DFT results

LDA run on trigonal S2 Se2 Sn3 Te2 [No. 164], P3m1 order with 17% unlike pairs (remark: doubtful: it includes the strain energy of another functional's geometry) finished: E − E(P3m1 order, 33% unlike pairs) = 0.139 meV per atom